Computed values

| Formula | Space group | Case | Theory | Remark | Result | experiment |
|---|---|---|---|---|---|---|
| Sr3SeTe2 | Immm, #71 | - | DD-PBE0 | - | calculated smallest direct gap 3.443 eV | - |
| InAgSb | Ima2, #46 | - | DFT (PBEsol) | without LO-TO splitting | top optical phonon 161 cm⁻¹ | - |
| Sr3Bi2Te2S4 | R-3m | - | r2SCAN and r2SCAN+rVV10 | - | static permittivity 26.5 | - |
| K2UO4 (potassium uranate) | I4/mmm, #139 | substitutional Nb impurity at the U site (NbU) | r2SCAN with HSE06 band edges | further charges may be stable | emission width at 300 K (electron capture at charge 0) 0.68 eV | - |
| BaY2F8 | C2/m | at 300 K | DFT (r2SCAN) | - | lattice thermal conductivity (a) 3.0 W/(m K); lattice thermal conductivity (b) 2.5 W/(m K); lattice thermal conductivity (c) 3.2 W/(m K) | thermal conductivity 3.5 W/(m K) (monoclinic, 300 K) |
| chalcopyrite CuBSe2 | I-42d, #122 | +1% (001) biaxial strain | DFT (PBEsol) | doubtful | static permittivity 10.8 | - |
| GaAlO3 | R32 | - | DFT (r2SCAN) | - | Frohlich coupling (hole) 4.4; Frohlich coupling (electron) 1.5 | - |
| Sc2AuIn | P4/mmm | at 0.5 GPa | hybrid DFT (HSE06) | - | density of states within about 0.2 eV of the Fermi level 0.392 states/eV per atom | - |
| HoSmCl3 | C2/m, #12 | - | r2SCAN+rVV10 | 4f levels left out | energy above hull 1 meV/atom; density 5.39 g/cm³ | - |
| NaHF2 (sodium bifluoride) | Pnnm, #58 | for T = 300 K | DFT (r2SCAN) | - | lattice thermal conductivity 4.5 W/(m K); isotopically pure lattice thermal conductivity 4.5 W/(m K); lattice thermal conductivity in 100 nm grains 3.9 W/(m K); isochoric heat capacity 2.59 MJ/(m³ K) | - |
| Cu2SrGeS2Se2 | C2, #5 | - | PET-OMat-S (machine-learned potential) | - | lowest optical phonon at the zone centre (negative if imaginary) 47.52 cm⁻¹ | - |
| SnCdCu2SSe3 | Cm, #8 | uniaxial [010] strain of +3% | HISS | - | calculated band gap 1.26 eV | - |